Simulation summary

formula, space group, system, method, remark, result, experimental value
RhGe on AlGaSb2(110), -, -, r2SCAN, -, interface energy E_int 0.45 J/m2, -
Ge₅F₁₂, P2₁/c, -, r²SCAN+rVV10, -, effective mass of holes at an angle of 12° to [101̄] 2.4 m_e; effective mass of holes at an angle of 17° to [101] 4.0 m_e; hole effective mass along b 24 m_e, -
"P63/mmc Ta2AlC(0001) on Pmc21 AlGaN2(010) [wurtzite (10-10)], fit 4", -, -, r²SCAN+rVV10, this method failed a lab check: work of separation, interface separation energy 3.18 J/m2, -
V₂GeAs₃, Cm, -, r2SCAN, -, bulk modulus K 106 GPa, -
bilayer ScAgP2Se6, -, -, r²SCAN+rVV10, this method failed a lab check: work of separation, separation work 0.256 J/m2, -
Na₂Lu₂B₂TeO₁₀, P2₁/c, -, r2SCAN, -, static ε_r 9.6, -
L10 FePt, P4/mmm, -, r2SCAN, -, L* (CIELAB colour) 82; CIE a* -3; CIE b* 1; C* (CIELAB color) 3, -
Cs₂SrU₂S₇, I4/mmm, -, r²SCAN+rVV10, -, volume per atom 30.7 A^3/atom, -
Zn₃As₂O₆, Pbam, -, r2SCAN, -, energy above the convex hull 0.0 meV per atom; E_coh 3.99 eV atom⁻¹; crystal density 4.26 g cm⁻³, "density = 4.27 g/cm³ (reinerite, specific gravity)"
RhAuZn₆, Fmmm, -, r2SCAN, -, nearest-neighbour bond length d(Rh–Zn) 2.61 Å; Zn–Zn nearest-neighbor distance 2.66 Å; nearest-neighbour bond length d(Au–Zn) 2.70 Å, -
PbThTe3, Fddd, temperature: 300, r2SCAN, -, "largest principal value of the r2SCAN BTE lattice thermal conductivity tensor at 300 K 0.78 W/(m K); directionally averaged lattice thermal conductivity κ_l at 300 K for a monoisotopic composition (Peierls–Boltzmann equation, r2SCAN) 0.64 W/(m K); 4-phonon to total scattering rate ratio for heat-carrying modes (phonon BTE, r2SCAN, 300 K) 11.3 %; cutoff MFP giving half of the total lattice thermal conductivity at 300 K by the BTE with the r2SCAN meta-GGA 29.7 nm; lattice thermal conductivity along the a axis at 300 K from the Boltzmann transport equation with r2SCAN 0.48 W/(m K); b-axis lattice thermal conductivity at 300 K from the Boltzmann transport equation with r2SCAN 0.78 W/(m K)", -
Ca₄Bi₂S, I4/mmm, -, r²SCAN+rVV10 shifted to the HSE06 gap, -, computed absorption onset relative to the band gap 0.23 eV; direct optical absorption onset E_onset at 10 μm⁻¹ 1.68 eV; direct absorption coefficient at 589 nm 23 per μm; ideal solar cell efficiency for a 0.5 μm thick absorber with direct absorption only 27.8 %, -
V₄Mo₃Ru, P4/mmm, -, r2SCAN, -, interband imaginary permittivity ε″ at 0.5 eV 88; interband imaginary permittivity ε″ at 0.75 eV 45; interband imaginary permittivity ε″ at 1 eV 47; interband imaginary permittivity ε″ at 1.25 eV 42; interband imaginary permittivity ε″ at 1.5 eV 33; interband imaginary permittivity ε″ at 2 eV 32, -
Sc₂VO₅, Pna2₁, -, r²SCAN+U, -, nearest-neighbour bond length d(V–O) 1.73 Å; nearest-neighbour bond length d(Sc–O) 2.02 Å, -
BaSrCl2F2, P4mm, -, r²SCAN shifted to the HSE06 gap, -, refractive index in the long-wavelength limit 1.68; ε_∞ 2.81; refractive index n (λ = 589 nm) 1.69; birefringence Δn at long wavelengths 0.012; Δn(589 nm) 0.013; Abbe number 59, -
Hf₅CoRu₄, P4/mmm, -, r2SCAN, -, m(Co) 1.53 μB, -